Computed values

* Na2O4PuSr (P2/m): r2SCAN magnetization M 0.00 Bohr magnetons per atom
* a-Se65Ge21S8P6: r²SCAN+rVV10 (remark: a learned potential made the glass) harmonic cV at 100 K 0.225 J/(g K), harmonic cV at 150 K 0.275 J/(g K), harmonic cV at 200 K 0.302 J/(g K), harmonic cV at 250 K 0.317 J/(g K), harmonic cV at 300 K 0.327 J/(g K), harmonic cV at 400 K 0.337 J/(g K)
* Ba2Sb (I4/mmm): HSE06 (remark: doubtful) mean density of states in a window of roughly ±0.4 eV centred on EF 0.420 states/eV per atom
* F8RaSc2 (C2): r2SCAN electron band mass 12.00 m₀
* β-cristobalite O2Si (Fd-3m): HSE06 magnetization M 0.00 Bohr magnetons per atom
* CuAu(101) coating on Pb-terminated tetragonal perovskite-structured PbTiO3(100): r²SCAN+rVV10 (remark: this method failed a lab check: a work of adhesion's change between two substrates) ideal work of separation 0.73 J/m2, work of adhesion (limited to the metal's work of cohesion) 0.73 J/m2, angle of contact 119 deg
* AgCuGaInTe4 (I-4): r²SCAN+rVV10 a-axis lattice thermal conductivity at 300 K (r2SCAN, phonon BTE) 3.59 W/mK, BTE-calculated b-direction phonon thermal conductivity κph at 300 K in r2SCAN 3.59 W/mK, κph ∥ c (300 K, BTE, r2SCAN) 3.34 W/mK, r2SCAN BTE mean free path Λ50 at 50% thermal conductivity accumulation at 300 K 123.1 nm, average lattice thermal conductivity κL at 300 K without isotope scattering (Boltzmann transport equation, r2SCAN) 3.53 W/mK, four-phonon contribution to the total scattering rate of heat-carrying phonons at 300 K (dispersion-corrected r2SCAN) 21.5 %
* FeNiSi2Zr (I-4m2): r2SCAN Vzz at the Zr nucleus -1.43 ×10²¹ V/m², electric field gradient asymmetry η at the zirconium nucleus 0.19, abs(CQ) for Zr 6.07 MHz, highest nuclear quadrupole resonance frequency of zirconium 1.81 MHz, Vzz at the Fe nucleus 0.81 ×10²¹ V/m², electric field gradient asymmetry η at the iron nucleus 0.54